Calculated properties

Zn15OsO16 [P1]
functional: DFT (r2SCAN)
density: 6.18 g cm⁻³
energy above the convex hull of competing phases: 133 meV atom⁻¹
crystal binding energy relative to isolated atoms: 3.81 eV per atom

NiSi2 [Fm-3m], (001) in-plane biaxial strain of +2%, no out-of-plane cell relaxation
functional: hybrid DFT (HSE06)
wavenumber of the lowest-lying optical phonon at the Brillouin zone centre (negative if imaginary): 285.9 cm^-1

Mg2GaPN4 [Pmn2_1], N_i
functional: r2SCAN with HSE06 band edges
ZPL position for hole capture by a center of charge -1: 2.16 eV
relaxation energy for hole capture in charge state -1: 0.93 eV
mean phonon energy ħω for hole capture at q = -1: 84 meV
lower-bound Huang-Rhys factor for capture of a hole by the defect with charge -1: 11.0
classical activation barrier to radiationless hole capture at a centre of charge -1: 0.41 eV
peak emission energy E_em for hole capture at charge -1 (if radiative): 1.23 eV

Heusler Rh2NiSn
functional: PBEsol+DMFT
maximum PM-phase persistent d-shell moment: 0.744 μ_B
largest instantaneous d-shell moment m_inst: 1.153 μ_B